{"formula": "BaSn2O3", "sg": "Pnna", "xc": "r2SCAN", "unit cell volume (24 atoms) [Å³]": 502.6}
{"formula": "LiBa₂Fe₂N₃", "sg": "No. 15", "xc": "r2SCAN", "unit cell volume (Z = 4) [Å³]": 548.8, "volume per atom [Å³]": 17.15}
{"formula": "Mg5S3Se2", "sg": "R3m", "xc": "LDA", "unit cell volume (hexagonal axes) [Å³]": 713.3, "number of formula units Z": 3}
{"formula": "MgIn₁₄TcO₂₄", "sg": "No. 2", "xc": "r2SCAN", "unit cell volume (40 atoms) [Å³]": 514.4, "volume per atom [Å³]": 12.86}
{"formula": "Hf₂Fe₃Co", "sg": "No. 166", "xc": "r2SCAN", "unit cell volume (hexagonal axes) [Å³]": 258.1, "number of atoms in the cell": 18}
{"formula": "In₂AlSb₃", "sg": "No. 44", "xc": "HSE06", "unit cell volume [Å³]": 395.9, "number of atoms in the cell": 12}
{"formula": "ScMg2Zn9", "sg": "R-3m", "xc": "r2SCAN", "unit cell volume (hexagonal axes) [Å³]": 567.4, "number of formula units Z": 3}
{"formula": "Ga₄AlNAs₄", "sg": "No. 160", "xc": "r2SCAN", "unit cell volume (hexagonal axes, Z = 3) [Å³]": 610.7, "volume per atom [Å³]": 20.36}
{"formula": "SrPtAl₄Si₂", "sg": "No. 123", "xc": "PBEsol", "unit cell volume [Å³]": 147.4, "number of formula units Z": 1}
{"formula": "Ga₃Al₂PSb₄", "sg": "No. 160", "xc": "SevenNet-l3i5 (machine-learned potential)", "unit cell volume (hexagonal axes) [Å³]": 835.4, "number of formula units Z": 3, "volume per atom [Å³]": 27.85}
{"formula": "BaSr₂CaPd", "sg": "No. 123", "xc": "r2SCAN", "unit cell volume [Å³]": 219.4, "number of formula units Z": 1, "volume per atom [Å³]": 43.87}
{"formula": "LaAgCuIn₃", "sg": "No. 187", "xc": "r2SCAN", "unit cell volume [Å³]": 135.8, "number of formula units Z": 1}
{"formula": "TiNbCuAl₃", "sg": "No. 160", "xc": "HISS", "unit cell volume (hexagonal axes) [Å³]": 268.7, "number of formula units Z": 3, "volume per atom [Å³]": 14.93}
{"formula": "Li₄Sc₅Po₆Te₄", "sg": "No. 164", "xc": "r2SCAN+rVV10", "unit cell volume (Z = 1) [Å³]": 526.1, "volume per atom [Å³]": 27.69}
{"formula": "Ta₂VMn₂Co", "sg": "No. 63", "xc": "GAM", "unit cell volume [Å³]": 321.5, "number of atoms in the cell": 24}
{"formula": "Cu₂MgSiSe₄", "sg": "No. 31", "xc": "r2SCAN", "unit cell volume (16 atoms) [Å³]": 351.5}